DFT results

- hexagonal SrPd5(10-10) on defect chalcopyrite ZnAl2Se4(100): r2SCAN+rVV10 shortest film–substrate distance 2.35 angstrom, interfacial dipole -0.476 eV
- BaEuCu2S2F2 in P4mm: DFT (r2SCAN) electron DOS mass m_de 0.77 m_e, CB effective density of states at 300 K 1.7e+19 cm⁻³, ΔE to next CB (same spin) 0.02 eV, energy separation to the opposite-spin conduction band minimum 0.02 eV, m_h* (DOS) 25 m_e, effective valence band density of states (300 K) 3.1e+21 cm⁻³
- Be2F8KSc in C2/m: DFT (r2SCAN) energy above the hull (EAH) 27 meV per atom, cohesive energy (E_coh) 5.31 eV/atom, ρ 2.45 g/cm3
- HfPdSb in Pnma: DFT (r2SCAN) (remark: metallic, and in good metals electrons carry most of the heat) Pugh's ductility index (B/G) 5.50, longitudinal sound velocity v_L 3.89 km s⁻¹, shear-wave speed c_s 1.49 km s⁻¹, average acoustic velocity 1.69 km s⁻¹, Debye temperature 187 K, minimum lattice thermal conductivity 0.53 W/(m·K)
- S3SeZr2 in C2/m: r2SCAN and r2SCAN+rVV10 high-frequency dielectric constant 8.37, lattice contribution to the static dielectric constant 23.4, refractive index n 2.89, birefringence 0.994, normal-incidence reflectivity from ε_∞ 0.236, α_e 24.7 Å³ per formula unit
- In2N3Sc in Immm, (010)-oriented surface, 7.0 Å film: DFT (r2SCAN) E_surf 1.0 J m-2
- amorphous Hf18.5La17.8O63.7: r2SCAN+rVV10 (remark: a learned potential made the glass; this method failed its lab check; its conductivities tend to be low) Allen–Feldman thermal conductivity κ_AF at T = 100 K 0.415 W/(m·K), Allen–Feldman thermal conductivity κ_AF at T = 150 K 0.554 W/(m·K), Allen–Feldman thermal conductivity κ_AF at T = 200 K 0.651 W/(m·K), Allen–Feldman thermal conductivity κ_AF at T = 250 K 0.717 W/(m·K), Allen–Feldman thermal conductivity κ_AF at T = 400 K 0.818 W/(m·K), Allen–Feldman thermal conductivity κ_AF at T = 500 K 0.847 W/(m·K)
- BiCa6Si2 in Immm: DFT (r2SCAN) position of the reflectivity dip 630 nm, reflectance at the local minimum of the reflection spectrum 39 %
- H3Nb4S6Se2 in P6_3/mmc: DFT-LDA B_0 63 GPa
- InLaO6Te in P-31c, free carriers (electrons): r2SCAN + spin-orbit coupling Seebeck coefficient α for a doping density of 1e+18/cm³ at 900 K -552 uV/K, Seebeck coefficient α for a doping density of 1e+19/cm³ at 900 K -355 uV/K, Seebeck coefficient α for a doping density of 1e+20/cm³ at 900 K -172 uV/K, Seebeck coefficient α for a doping density of 1e+21/cm³ at 900 K -40 uV/K
- AsGeIn2 in P-4m2: G₀W₀@r2SCAN G0W0 electron lifetime at 2 eV 17.3 fs, G₀W₀ IMFP for 2 eV electrons 11.0 nm, G₀W₀ IMFP for 5 eV electrons 1.8 nm, hot-hole lifetime at 2 eV (G0W0) 3.1 fs, inelastic mean free path (IMFP) of 2 eV holes from G₀W₀ 1.6 nm
- trigonal CaO2H2(0001) on trigonal CaZn2As2(0001): r2SCAN+rVV10 separation work 0.447 J m-2, shortest film–substrate distance 2.11 angstrom, interfacial dipole -2.22 eV